DFT results

Compound	Space group	Method	Result
C10H11N3O3	P-1	r²SCAN+rVV10	conventional cell volume (54 atoms) 483.3 Å³
Li4InGe	P-6m2	PBE	unit-cell volume 103.6 Å³; number of atoms in the cell 6; volume per atom 17.27 Å³
orthorhombic TiMg2O4	Imma	HSE06	unit cell volume 597.1 Å³; number of formula units Z 8
tetragonal Sn2Pd9Mg	P4/mmm	r2SCAN	conventional cell volume 189.1 Å³; number of atoms in the cell 12
tetragonal MnLiCsTe2	I-4m2	r2SCAN	unit-cell volume 328.0 Å³; number of atoms in the cell 10; volume per atom 32.80 Å³
orthorhombic Co3FeCa2Si4	C222	r2SCAN	volume of the conventional unit cell (Z = 2) 297.6 Å³; volume per atom 14.88 Å³
tetragonal BiCu2LaO2S2	P4mm	HSE06	cell volume V 132.4 Å³; number of formula units Z 1; volume per atom 16.55 Å³
rhombohedral Ir2Fe3Ti4Sb3	R3m	r2SCAN	unit cell volume (hexagonal axes) 599.4 Å³; number of formula units Z 3; volume per atom 16.65 Å³
tetragonal Sn2In	I4/mmm	PBEsol	volume of the unit cell (6 atoms) 157.7 Å³; volume per atom 26.28 Å³
tetragonal BiIn	P4/nmm	rev-vdW-DF2	unit cell volume 121.7 Å³; number of atoms in the cell 4
SrMgGa4	P6/mmm	PBEsol	unit cell volume 125.1 Å³; number of formula units Z 1; volume per atom 20.85 Å³
rock-salt NaBr	Fm-3m	vdW-DF-cx	unit cell volume 214.2 Å³; number of atoms in the cell 8
MnCo	Pm-3m	MS1	cell volume V (Z = 1) 22.77 Å³; volume per atom 11.38 Å³
Cu13O12(O2)	P-1	r²SCAN+U+rVV10	conventional cell volume 269.7 Å³; number of atoms in the cell 27
tetragonal AlAs	P4/nmm	r²SCAN+rVV10	cell volume V (4 atoms) 91.80 Å³
SrGaPO	P3m1	PBEsol	unit cell volume (4 atoms) 76.97 Å³
Au3In	P63/mmc	r2SCAN	unit cell volume (8 atoms) 147.6 Å³; volume per atom 18.45 Å³
orthorhombic VRhO4	Cmcm	r2SCAN	cell volume (24 atoms) 288.2 Å³
CaBeF4	Cmcm	r2SCAN	unit cell volume (Z = 4) 285.8 Å³
tetragonal InPd5Se	P4/mmm	PBEsol	volume of the unit cell 112.9 Å³; number of formula units Z 1; volume per atom 16.13 Å³
monoclinic ZnAg2Au	C2/m	HSE12s	conventional cell volume 135.5 Å³; number of atoms in the cell 8
hexagonal WAs	P6_3/mmc	r2SCAN	cell volume V 126.7 Å³; number of atoms in the cell 8
orthorhombic AgTi	Imma	EAM (force field)	cell volume 283.0 Å³; number of atoms in the cell 16; volume per atom 17.69 Å³
orthorhombic TaK3S4	Pnma	r²SCAN+rVV10	volume of the conventional unit cell (32 atoms) 916.8 Å³